Within r2SCAN+rVV10 with HSE06 band edges, a film of I4_1md TaAs(103) on P2_1/m Bi2In4S9(100) (remark: this method failed a lab check: a barrier's change between two metals on one substrate) is found to have a p-type Schottky barrier height of 2.07 eV. Ni21Sn2P6 (Fm-3m) was studied in DFT-r2SCAN, where its C11 equals 286 GPa, its C12 equals 163 GPa and its C44 equals 61.5 GPa. Within r2SCAN+rVV10, I-42d ZnSiAs2(100) on I-42d MgGeP2(100), fit 2 is found to have a closest approach of atoms across the junction of 2.32 Å. Tl2CeUO6 (Fm-3m) was studied in DFT-r2SCAN, where its E_form equals -2.65 eV atom⁻¹. Within DFT-r2SCAN, amorphous Co63Nb20Ta10Fe7 (remark: a learned potential made the glass; some cells are partly ordered) is found to have a phonon heat capacity C_v(500 K) in the harmonic approximation of 0.312 J/(g K) and a phonon heat capacity C_v(600 K) in the harmonic approximation of 0.315 J/(g K). KBiO2 (C2/c) was studied in DFT-r2SCAN, where its size of the Bi NMR quadrupolar coupling C_Q equals 649 MHz, its position of the highest-frequency peak in the bismuth NQR spectrum equals 101 MHz, its oxygen electric field gradient (V_zz) equals 7.68 ×10²¹ V/m², its quadrupole asymmetry parameter for oxygen equals 0.43, its size of the O NMR quadrupolar coupling C_Q equals 4.75 MHz and its position of the highest-frequency peak in the oxygen NQR spectrum equals 1.38 MHz. ScRhAl5 (P4/mmm) was studied in DFT-r2SCAN, where its bulk modulus equals 110 GPa. Within r2SCAN+rVV10 with HSE06 band edges, Si_Ga in Ga4AlSb5 (R3m) (at (0, 0, 0.6) on Wyckoff site 3a, growth optimized to form this defect) is found to have a defect formation energy at the valence band maximum (q = +1) of 0.30 eV, a defect formation energy at the valence band maximum (q = 0) of 1.26 eV and a defect formation energy at the valence band maximum (q = -1) of 2.61 eV. ScZrSnC (P6_3mc) was studied in DFT-HSE06, where its density of states within about 0.2 eV of the Fermi energy equals 0.213 states/eV per atom. Sn3As4 (P-43m) (at 1 GPa) was studied in DFT-PBEsol, where its lowest q = 0 optical phonon frequency ν_opt (minus sign if imaginary) equals 54.81 1/cm. Ca4Al5 (P6_3/mmc) was studied in DFT-r2SCAN, where its interband imaginary permittivity ε″ at 0.5 eV equals 50, its interband imaginary permittivity ε″ at 0.75 eV equals 44, its interband imaginary permittivity ε″ at 1 eV equals 30, its interband imaginary permittivity ε″ at 1.25 eV equals 29, its interband imaginary permittivity ε″ at 1.5 eV equals 25 and its interband imaginary permittivity ε″ at 2 eV equals 21. CrAu12Zn3 (P4/mmm) was studied in DFT-r2SCAN, where its chromium electric field gradient (V_zz) equals -0.03 ×10²¹ V/m². Within r2SCAN+SOC, conduction electrons in KSr(CO3)F (P-6m2) is found to have a Seebeck coefficient at 600 K and a carrier concentration of 1e+18 cm⁻³ of -521 μV/K, a Seebeck coefficient at 600 K and a carrier concentration of 1e+19 cm⁻³ of -325 μV/K and a Seebeck coefficient at 600 K and a carrier concentration of 1e+20 cm⁻³ of -145 μV/K. Within r2SCAN shifted to the HSE06 gap+SOC, Cs2PbBr3F (Immm) is found to have a calculated E_onset − E_g of 0.00 eV, a threshold energy for direct absorption of 10 per micrometer of 3.66 eV, a 589 nm absorption coefficient due to k-conserving transitions of 0.00 per μm and an ideal solar cell efficiency η (thickness L = 0.5 μm, direct absorption) of 12.3 %. Within DFT-r2SCAN, the (01-12) surface of YAlCO (R-3m) is found to have a surface energy per unit area of 1.29 J m-2. Within DFT-r2SCAN, the Ti2Ge3 (101) surface (Cmce) is found to have a surface energy per unit area of 1.25 J m-2. MnIn2F6 (Imma) was studied in HSE06+D3, where its E_form equals -2.52 eV atom⁻¹. Zn2GeSiP4 (I-4) was studied in DFT-HSE06, where its calculated electronic band gap equals 1.87 eV. Mobile holes (h⁺) in β-NaFeO2-type LiInS2 was studied in r2SCAN+SOC, where its maximum power factor divided by relaxation time at 300 K equals 12 ×10¹⁰ W/(m K² s), its maximum power factor divided by relaxation time at 600 K equals 29 ×10¹⁰ W/(m K² s) and its maximum power factor divided by relaxation time at 900 K equals 39 ×10¹⁰ W/(m K² s). Within r2SCAN with HSE06 band edges, Er_V in V2O5 (Cc) (at (0, 0.13, 0) on Wyckoff site 4a, growth optimized to form this defect) is found to have a defect formation energy at the valence band maximum (q = +1) of 2.88 eV, a defect formation energy at the valence band maximum (q = 0) of 4.75 eV and a defect formation energy at the valence band maximum (q = -2) of 7.39 eV. Within DFT-r2SCAN, LaVSi3 (P63/mmc) (remark: The state that began with all its spins parallel has lost its moments, and lies 71 meV per spin above this order in r2SCAN, which is far less than parallel spins do in the model. So its spins don't follow the model, and none of these values can be relied on) is found to have an AFM–PM transition temperature T_N of 574 K, a T_MF of 977 K, an energy width of the spin-wave spectrum of 467 meV, a maximum magnon velocity of 140 km/s and a velocity of the slowest spin waves of 100 km/s. the GeSn (Sn content 12.5%)/AlAsSb (Sb content 25%) heterojunction, pseudomorphic on Ge(110) was studied in HSE06+SOC, where its VBO (Ge0.875Sn0.125 − AlAs0.75Sb0.25) equals 1.006 eV, its calculated E_g(Ge0.875Sn0.125) equals 0.266 eV and its calculated E_g(AlAs0.75Sb0.25) equals 1.260 eV. Within DFT-r2SCAN, HfSiP (P4/nmm) is found to have an occupation n_5d per Hf atom of 3.2, an occupation n_3p per Si atom of 2.8, an occupation n_3p per P atom of 3.6 and a centroid of the occupied P 3p PDOS (E_F = 0) of -2.79 eV. Within DFT-HSE06, GaAlH4SeSBrCl5 (P1) is found to have a calculated electronic band gap of 5.22 eV. Within DFT-r2SCAN, CrAuAl2 (P4/mmm) (remark: metallic, and in good metals electrons carry most of the heat) is found to have a B/G ratio of 1.72, a compressional wave velocity of 5.12 km/s, a S-wave velocity V_S of 2.93 km/s, a mean sound velocity v_m of 3.25 km/s, a Debye temperature T_D of 392 K and a minimum lattice thermal conductivity κ_min of 1.0 W m-1 K-1. Within DFT-r2SCAN, Mg6Pt (Cmcm) is found to have an average Bader charge of Pt of -5.49 e. the MnCo3Ga2 (001) surface (Cmmm) (terminated by a half-occupied layer of Co over MnGa2) was studied in DFT-r2SCAN, where its sphere-integrated magnetic moment of the topmost cobalt atoms equals 1.91 μ_B. P-3m1 Ge2Sb2Te5(0001) on P42/nmc HfO2(101) was studied in r2SCAN+rVV10 with HSE06 band edges, where its VBO (Ge2Sb2Te5 − HfO2) equals 3.64 eV and its CBO (Ge2Sb2Te5 − HfO2) equals -2.33 eV. Sc6ZnS2 (P-62m) (P-62m atomic arrangement with 67% mixed pairs) was studied in DFT-PBEsol, where its density of states within about 0.4 eV of the Fermi energy equals 1.081 states/eV per atom and its relative energy vs. the P-62m ordering with 0% heteroatomic pairs equals -35.19 meV per atom. Within r2SCAN shifted to the HSE06 gap, NaHoCr2O8 (I-4m2) is found to have a n_∞ of 2.11, a high-frequency dielectric constant of 4.44, a refractive index at 589 nm of 2.20, an optical anisotropy Δn in the long-wavelength limit of 0.122, a birefringence Δn at 589 nm of 0.131 and an Abbe number (ν_d) of 15. Within r2SCAN+U, CoMnAsO6 (C2/c) is found to have an E above hull of 52 meV per atom and a ρ of 5.52 g cm⁻³. Within CHGNet 0.3.0+D3(BJ) (machine-learned potential), Te2Se (P6_3mc) (at p = 3 GPa) is found to have a lowest q = 0 optical phonon frequency ν_opt (minus sign if imaginary) of -36.26 1/cm.